Simulation summary

Formula & Symmetry & Case & Functional & Remark & Result \\
\hline
YTcO$_4$Br & C2/m, no. 12 & - & r2SCAN shifted to the HSE06 gap & - & RI at 589 nm (along b) 2.04; n(589 nm) at 27° from c 2.25; index of refraction at 41° to the a-axis for a wavelength of 589 nm 2.29 \\
intermetallic Sr$_2$MgAu$_3$Ga$_4$ & P-4m2, no. 115 & - & r²SCAN & - & average volume per atom 22 A^3/atom \\
Ti4AgIn3 & I4/mmm & - & r²SCAN & - & volume-specific absorption cross-section σ$_{abs}$/V of a small sphere in H₂O (400–700 nm) 16 μm²/μm³; volume-specific absorption cross-section σ$_{abs}$/V of a small sphere in H₂O (700–1350 nm) 5.2 μm²/μm³ \\
BeTaNF4 & P4/nmm & - & r2SCANh & - & calculated bandgap energy 3.1 eV \\
Heusler Co$_2$FeSi & - & at 600 K & r²SCAN & - & median mean free path of heat-carrying phonons 12 nm; median v$_g$ of heat-carrying phonons 3.3 km s⁻¹; τ$_{median}$ of heat-conducting phonons 4.2 ps \\
CH$_2$CoO$_3$ & R-3, no. 148 & - & HSE & - & calculated bandgap energy 4.4 eV \\
intermetallic K$_2$Au$_3$ & Immm, no. 71 & - & GGA-PBEsol & - & shear modulus μ 17 GPa; Young's modulus 46 GPa \\
AgCd2CoF8 & Cmmm & - & HSE & - & largest unsigned sphere-projected magnetic moment among cobalt sites 2.88 μB; largest unsigned sphere-projected magnetic moment among silver sites 0.44 μB \\
Mg$_3$Hg$_3$S$_4$Se$_2$ & P3m1, no. 156 & - & HSE & - & calculated smallest direct gap 1.147 eV; hole eff. mass (directional harmonic avg.) 0.398 m_e \\
SrNi$_2$(PO$_4$)$_2$ & R-3, no. 148 & - & r2SCAN+U & - & antiferromagnetic ordering temperature 13 K; magnetic ordering temperature in the mean-field approximation 23 K; asymptotic Curie temperature -22 K; total magnon bandwidth W$_{mag}$ 6.0 meV; maximum spin wave speed c$_{max}$ 3.4 km s⁻¹ \\
ScSbS3 & P21/m & holes & r2SCAN+SOC & The undoped crystal's own electrons and holes change the coefficient by 10 μV/K or more up to 10¹⁸ per cm³ at 900 K, and the second set's often at heavier doping and lower temperature too. Those values hang on the gap, and on giving electrons and holes the same relaxation time. r2SCAN usually makes a gap too narrow. HSE06 gives these bands a gap of 1.31 eV & thermoelectric power at 900 K and a carrier density of 1e+18 cm⁻³ 466 μV K⁻¹; thermoelectric power at 900 K and a carrier density of 1e+19 cm⁻³ 388 μV K⁻¹; thermoelectric power at 900 K and a carrier density of 1e+20 cm⁻³ 200 μV K⁻¹; thermoelectric power at 900 K and a carrier density of 1e+21 cm⁻³ 56 μV K⁻¹ \\
Cd$_5$S$_3$SeTe & Imm2, no. 44 & (100)-oriented surface, 8.5 Å film & HSE & - & calculated bandgap energy 1.8 eV \\
intermetallic Co$_3$NiAl$_3$ & R3m, no. 160 & - & r²SCAN & doubtful & heat of formation 0.0 eV atom⁻¹ \\
intermetallic LaPdSn$_2$ & Cmcm, no. 63 & (100)-oriented surface, 4.5 Å film & HISS & doubtful: it includes the strain energy of another functional's geometry & specific surface energy 1.0 J m-2 \\
Na$_3$Sr$_3$Bi$_2$Sb (sodium strontium bismuth antimonide) & P-62m, no. 189 & - & r2SCAN+rVV10 & - & average Na Bader charge 0.77 e; average Sr Bader charge 1.37 e; average Bi Bader charge -2.11 e; average Sb Bader charge -2.20 e \\
ZnGa$_2$Te$_3$Se & P1, no. 1 & - & r2SCAN+rVV10 & - & m$_e$* 0.22 m_e \\